r2SCAN+U predicts that BaFeO3 in P63/mmc has a states at the Fermi level of 0.078 per eV per atom.
r²SCAN predicts that CaPt3Ga2 in P6/mmm has a states at the Fermi level of 0.20 per eV per atom.
r²SCAN gives alpha-VIr in Cmmm a states at the Fermi level of 0.40 per eV per atom.
r²SCAN gives ZrTa2AlC2 in P63/mmc a states at the Fermi level of 0.24 per eV per atom.
r²SCAN gives MoIr3Al2 in P4/mmm a states at the Fermi level of 0.19 per eV per atom.
r²SCAN predicts that AgTi4Se8 in F-43m has a states at the Fermi level of 0.22 per eV per atom.
r²SCAN gives ZrFe3Zn9 in C2/m a states at the Fermi level of 0.39 per eV per atom.
r²SCAN predicts that Ca2LaIr9 in R-3m has a states at the Fermi level of 0.94 per eV per atom.
r²SCAN predicts that ScMgZrTi in P4mm has a states at the Fermi level of 0.76 per eV per atom.
r²SCAN gives Ca2Ni3AgAs4 in P-4m2 a states at the Fermi level of 0.33 per eV per atom.
r²SCAN gives Ca2Yb(BO3)2 in C2/m a states at the Fermi level of 0.18 per eV per atom.
r²SCAN gives Ca2AuAl7 in P4mm a states at the Fermi level of 0.24 per eV per atom.
r²SCAN predicts that MgPd12Ag3 in P4/mmm has a states at the Fermi level of 1.06 per eV per atom.
r²SCAN gives BaCoGa4 in Pmma a states at the Fermi level of 0.41 per eV per atom.
r²SCAN gives BaSrMg10 in Pmmm a states at the Fermi level of 0.56 per eV per atom.
r²SCAN gives Ti6C5O in C2/m a states at the Fermi level of 0.26 per eV per atom.
r²SCAN predicts that Ca2Rh4CuSb3 in P-4m2 has a states at the Fermi level of 0.55 per eV per atom.
r²SCAN predicts that Ti3WIr2 in Cmmm has a states at the Fermi level of 0.34 per eV per atom.
r²SCAN gives LaPt2GaSi in P4/nmm a states at the Fermi level of 0.50 per eV per atom.
r²SCAN predicts that VW2Ru9 in P4/mmm has a states at the Fermi level of 0.90 per eV per atom.
r²SCAN gives Ti4CAs2 in Pbam a states at the Fermi level of 0.60 per eV per atom.
r²SCAN gives Mg2Pd5Ag in Pbam a states at the Fermi level of 0.60 per eV per atom.
r²SCAN predicts that Co2Ni3Rh2 in C2/m has a states at the Fermi level of 1.00 per eV per atom.
r²SCAN predicts that V4Ni2Rh3 in C2/m has a states at the Fermi level of 0.91 per eV per atom.